Calculated properties

| Formula | Space group | Functional | Result |
|---|---|---|---|
| tetragonal ScNbMoGa | P4mm | optB88-vdW | cell volume V 70.57 Å³; number of formula units Z 1 |
| orthorhombic ordered Cu₂HgSn₀.₅Ge₀.₅S₄ | Amm2 | r2SCAN meta-GGA | volume of the conventional unit cell 659.8 Å³; number of atoms in the cell 32 |
| tetragonal TiCoPtAl | I4̄m2 | SevenNet-0 (machine-learned potential) | conventional cell volume 110.2 Å³; number of formula units Z 2; volume per atom 13.77 Å³ |
| trigonal Sn₂GeSi₉ | P31m | r2SCAN meta-GGA | volume of the unit cell (Z = 1) 270.1 Å³ |